Simulation summary

tetragonal Mg$_{14}$ZnFeO$_{16}$ [P4/mmm, tetragonal] / r2SCAN+U / vibrational free energy (50 K): 71 meV/atom / vibrational free energy (100 K): 71 meV/atom / vibrational free energy (200 K): 66 meV/atom / vibrational free energy (298 K): 55 meV/atom / vibrational free energy (600 K): -16 meV/atom / vibrational free energy (1000 K): -165 meV/atom
monoclinic CsRbHgCl$_4$ [P2$_1$/m, monoclinic] / r2SCAN+rVV10 / electron mass (along b): 0.50 m_e / electron mass (at 8° from c): 0.65 m_e / electron mass (at 8° from the normal to the bc plane): 0.77 m_e